DFT results

According to r2SCAN with spin–orbit coupling, Co2Ni3 (I4/mmm) has a μ_orb of Co (spins ∥ c) of 0.080 Bohr magnetons and a local orbital moment on Co for spin quantisation along the a axis of 0.067 Bohr magnetons. At the r2SCAN with spin–orbit coupling level, Br6SnTlV (P312) shows a μ_orb of V (spins ∥ c) of -0.042 Bohr magnetons and a μ_orb of V (spins ∥ [1 −1 0]) of -0.037 Bohr magnetons. According to r2SCAN with spin–orbit coupling, FeMnV2 (P4/mmm) has a μ_orb of V (spins ∥ c) of -0.026 Bohr magnetons and a local orbital moment on V for spin quantisation along the a axis of -0.026 Bohr magnetons. According to r2SCAN with spin–orbit coupling, MnCoIrGa (F-43m) has a μ_orb of Ir (spins ∥ [110]) of 0.000 Bohr magnetons and a μ_orb of Ga (spins ∥ [110]) of -0.002 Bohr magnetons. According to r2SCAN with spin–orbit coupling, NbW2Fe9 (R-3m) has a μ_orb of Nb (spins ∥ c) of -0.026 Bohr magnetons. According to r2SCAN with spin–orbit coupling, CrMoO4 (I41md) has a μ_orb of Cr (spins ∥ c) of -0.030 Bohr magnetons, a μ_orb of Mo (spins ∥ c) of -0.043 Bohr magnetons, a local orbital moment on Cr for spin quantisation along the a axis of -0.028 Bohr magnetons and a local orbital moment on Mo for spin quantisation along the a axis of -0.041 Bohr magnetons. According to r2SCAN with spin–orbit coupling, Cu5NiPd4 (P4/mmm) has a μ_orb of Ni (spins ∥ c) of 0.065 Bohr magnetons and a local orbital moment on Ni for spin quantisation along the a axis of 0.063 Bohr magnetons. At the r2SCAN with spin–orbit coupling level, Cr3Ga2V3 (R32) shows a μ_orb of V (spins ∥ c) of -0.020 Bohr magnetons and a local orbital moment on V for spin quantisation along the a axis of -0.021 Bohr magnetons.